Formula	Space group	Method	Result
BaPbSO6	P312, trigonal	MACE-MPA-0+D3(BJ) (machine-learned potential)	cell volume 133.5 Å³; number of formula units Z 1; volume per atom 14.83 Å³
manganese zinc selenide MnZn4Se5	R3m, rhombohedral	MACE-MPA-0 (machine-learned potential)	cell volume (hexagonal axes, Z = 3) 726.1 Å³
potassium magnesium cadmium phosphide KMg2Cd2P3	R-3m, rhombohedral	HSE06	cell volume (hexagonal axes) 574.2 Å³; number of atoms in the cell 24; volume per atom 23.93 Å³
LiZnSn intermetallic	F-43m, cubic	TPSS	cell volume 227.6 Å³; number of formula units Z 4